Q: What does r2SCAN, with independent particles give for ScOs₃B₄ (Cmcm, orthorhombic) (gap: HSE06, wavelength: 365, period: 100, width: 30, height: 100)?
A: The film's refractive index n at 365 nm is 3.95 and the film's extinction coefficient k at 365 nm is 2.41.

Q: What does r2SCAN+U, with independent particles give for CuPd₄O₅ (Cccm, orthorhombic) (gap: HSE06, wavelength: 365, period: 100, width: 30, height: 150)?
A: The film's refractive index n at 365 nm is 2.36 and the film's extinction coefficient k at 365 nm is 1.76.

Task: estimate the r2SCAN+U, with independent particles result for monoclinic NiWO₄ (gap: own, wavelength: 365, period: 100, width: 30, height: 150).
Answer: film's refractive index n at 365 nm 3.02 and film's extinction coefficient k at 365 nm 0.17